Calculated properties

m-hafnium(IV) oxide, carbon-yttrium pair (C_O–Y_Hf)
functional: r²SCAN
transition level above valence band (+3/+2): 1.79 eV
transition level above valence band (+2/0): 2.30 eV
transition level above valence band (0/-2): 2.55 eV
transition level above valence band (-2/-3): 2.92 eV

Sc2Mo3O12 in Pbcn, Sc on Mo's site, site 8d at 0.14 0.4 0.38
functional: HSE06
remark: further charges may be stable
transition level above valence band (+2/0): 2.18 eV
transition level below conduction band (+2/0): 2.96 eV
transition level above valence band (0/-1): 3.01 eV
transition level below conduction band (0/-1): 2.13 eV
transition level above valence band (-1/-3): 3.26 eV
transition level below conduction band (-1/-3): 1.88 eV

MgZn2Te3 in Cc, Te vacancy, site 4a at 0.37 0.24 0.63
functional: r2SCAN+rVV10 with HSE06 band edges
remark: further charges may be stable
transition level above valence band (+2/0): 1.14 eV
transition level below conduction band (+2/0): 1.45 eV

h-BN in P63/mmc, B vacancy
functional: HSE06
remark: v_B(-3) may not be converged; v_B can rearrange into a lower defect
transition level above valence band (-2/-3): 4.68 eV
transition level below conduction band (-2/-3): 0.87 eV

Sr3ZnPdO6 in R-3c, Zn vacancy
functional: r2SCAN with HSE06 band edges
transition level above valence band (-1/-2): 1.48 eV
transition level below conduction band (-1/-2): 2.34 eV

La4N2Se3 in C2/c, no. 15, magnesium on the lanthanum site (Mg_La), 8f (0.16, 0.42, 0.57)
functional: r2SCAN+rVV10 with HSE06 band edges
transition level above valence band (+3/+2): 0.61 eV
transition level below conduction band (+3/+2): 1.78 eV

orthorhombic BeSiN2 in Pna21, C on N's site, site 4a at 0.08 0.62 0.37
functional: r2SCAN with HSE06 band edges
transition level above valence band (+1/0): 0.83 eV
transition level below conduction band (+1/0): 5.67 eV
transition level above valence band (0/-1): 2.23 eV
transition level below conduction band (0/-1): 4.27 eV

Ba4AgAuO6 in Cmcm, no. 63, silver-site vacancy (V_Ag)
functional: HSE06
remark: further charges may be stable
transition level above valence band (0/-1): 0.39 eV
transition level below conduction band (0/-1): 2.67 eV

alpha-germanium(II) telluride in R3m, no. 160, nitrogen on the tellurium site (N_Te)
functional: r2SCAN+rVV10 with HSE06 band edges
transition level above valence band (0/-1): 0.00 eV
transition level below conduction band (0/-1): 0.72 eV

chalcopyrite cadmium tin diarsenide, carbon on the arsenic site (C_As)
functional: HSE06
transition level above valence band (0/-1): 0.02 eV
transition level below conduction band (0/-1): 0.26 eV

MgSiAsP in I2_12_12_1, no. 24, arsenic-site vacancy (V_As)
functional: DD-RSH-CAM
transition level above valence band (+3/+2): 0.28 eV
transition level below conduction band (+3/+2): 1.75 eV
transition level above valence band (+2/+1): 0.34 eV
transition level below conduction band (+2/+1): 1.69 eV
transition level above valence band (+1/0): 1.00 eV
transition level below conduction band (+1/0): 1.03 eV

GeSiS4 in I-4, no. 82, sulfur-site vacancy (V_S)
functional: HSE06
transition level above valence band (+2/0): 1.09 eV
transition level below conduction band (+2/0): 2.49 eV
transition level above valence band (0/-1): 2.88 eV
transition level below conduction band (0/-1): 0.70 eV
transition level above valence band (-1/-2): 3.16 eV
transition level below conduction band (-1/-2): 0.42 eV

kesterite AgCuZnSnSe4, lithium on the zinc site (Li_Zn)
functional: HSE06
transition level above valence band (0/-1): 0.03 eV
transition level below conduction band (0/-1): 0.76 eV

cubic K3Sb in Fm-3m, Se on Sb's site
functional: HSE06
transition level above valence band (+1/0): 1.46 eV
transition level below conduction band (+1/0): 0.01 eV

Mg2ZnS3 in Cc, no. 9, zinc-on-sulfur antisite (Zn_S), Wyckoff position 4a (0.38, 0.08, 0.13)
functional: DD-RSH-CAM
remark: further charges may be stable
transition level above valence band (+4/+2): 1.28 eV
transition level below conduction band (+4/+2): 3.77 eV
transition level above valence band (+2/+1): 2.95 eV
transition level below conduction band (+2/+1): 2.10 eV
transition level above valence band (+1/0): 3.25 eV
transition level below conduction band (+1/0): 1.80 eV

hexagonal germanium(IV) oxide, yttrium on the germanium site (Y_Ge)
functional: r²SCAN
remark: Y_Ge can rearrange into a lower defect
transition level above valence band (0/-1): 0.97 eV

InAsS3 in Cmc2_1, no. 36, interstitial hydrogen atom (H_i)
functional: r2SCAN+rVV10 with HSE06 band edges
transition level above valence band (+1/-1): 0.95 eV
transition level below conduction band (+1/-1): 0.55 eV

AgCu2NbSe4 in P-42m, Gd on Ag's site
functional: DD-RSH-CAM
remark: 4f levels left out
transition level above valence band (+2/+1): 0.87 eV
transition level below conduction band (+2/+1): 1.59 eV
transition level above valence band (+1/0): 1.46 eV
transition level below conduction band (+1/0): 1.00 eV
transition level above valence band (0/-1): 2.31 eV
transition level below conduction band (0/-1): 0.16 eV

Na3NdSc2Te6 in C2/m, no. 12, interstitial hydrogen atom (H_i)
functional: r2SCAN+rVV10 with HSE06 band edges
remark: further charges may be stable; 4f levels left out
transition level above valence band (+1/-1): 0.62 eV
transition level below conduction band (+1/-1): 0.90 eV

Sb8Se3S9 in P-1, no. 2, interstitial hydrogen atom (H_i)
functional: DD-RSH-CAM
transition level above valence band (+1/-1): 1.16 eV
transition level below conduction band (+1/-1): 0.50 eV

Re6Se7I4 in R3c, no. 161, selenium-site vacancy (V_Se), 18b (0.07, 0.37, 0.17)
functional: DD-RSH-CAM
transition level above valence band (+1/0): 0.52 eV
transition level below conduction band (+1/0): 2.36 eV
transition level above valence band (0/-1): 2.42 eV
transition level below conduction band (0/-1): 0.46 eV

CdInSbTe in R3m, no. 160, yttrium on the cadmium site (Y_Cd)
functional: HSE06
transition level above valence band (+1/0): 0.81 eV
transition level below conduction band (+1/0): 0.00 eV

AgSnO(AsO4) in C2/c, Ag vacancy
functional: r2SCAN with HSE06 band edges
remark: further charges may be stable
transition level above valence band (0/-1): 1.06 eV
transition level below conduction band (0/-1): 1.23 eV

LaY7O12 in C2/c, no. 15, oxygen-site vacancy (V_O), 8f (0.13, 0.36, 0.03)
functional: DD-RSH-CAM
transition level above valence band (+2/+1): 4.03 eV
transition level below conduction band (+2/+1): 2.89 eV
transition level above valence band (+1/0): 5.12 eV
transition level below conduction band (+1/0): 1.80 eV
transition level above valence band (0/-1): 6.14 eV
transition level below conduction band (0/-1): 0.79 eV